First-principles data

Within PBEsol+DMFT, NbCrN (P4/nmm) (+1.5% shear strain between [100] and [001]) is found to have an electronic heat capacity coefficient γ of 3.225 mJ/(mol K²). Within PBEsol+DMFT, h-TiAl$_{2}$ (-3% biaxial (100) strain at constant perpendicular cell length) is found to have an electronic heat capacity coefficient γ of 3.369 mJ/(mol K²). NbPtIn (P-62m, hexagonal) was studied in PBEsol+DMFT, where its electronic heat capacity coefficient γ equals 7.407 mJ/(mol K²). TiVO$_{4}$ (Pmn2$_{1}$, orthorhombic) was studied in PBEsol+DMFT, where its electronic heat capacity coefficient γ equals 31.572 mJ/(mol K²).